Calculated properties

We ran r²SCAN shifted to the HSE06 gap on F3 O1 Ru1 (space group P212121, No. 19) and found that its computed energy difference ΔE (absorption onset minus band gap) is 0.09 eV, its direct absorption onset at α = 10 μm⁻¹ is 2.63 eV, its absorption coefficient at 589 nm from direct transitions is 0.00 per μm and its η_max of an ideal 0.5 μm thick solar cell (direct transitions only) is 13.2 %.
We ran r²SCAN+U shifted to the HSE06 gap on K1 Li6 O6 W1 (space group R-3m, No. 166) and found that its computed energy difference ΔE (absorption onset minus band gap) is 2.53 eV, its direct absorption onset at α = 10 μm⁻¹ is 4.43 eV, its absorption coefficient at 589 nm from direct transitions is 0.22 per μm and its η_max of an ideal 0.5 μm thick solar cell (direct transitions only) is 3.2 %.
We ran r²SCAN shifted to the HSE06 gap on Am1 Cr1 O1 S2 (space group C2/m, No. 12) and found that its computed energy difference ΔE (absorption onset minus band gap) is 0.31 eV, its absorption coefficient at 589 nm from direct transitions is 29 per μm and its η_max of an ideal 0.5 μm thick solar cell (direct transitions only) is 23.3 %.
When C20H14N4O4 (space group P-1) is calculated with r²SCAN+rVV10 shifted to the HSE06 gap, the computed energy difference ΔE (absorption onset minus band gap) is 0.18 eV, the direct absorption onset at α = 10 μm⁻¹ is 2.42 eV, the absorption coefficient at 589 nm from direct transitions is 0.00 per μm and the η_max of an ideal 0.5 μm thick solar cell (direct transitions only) is 10.3 %.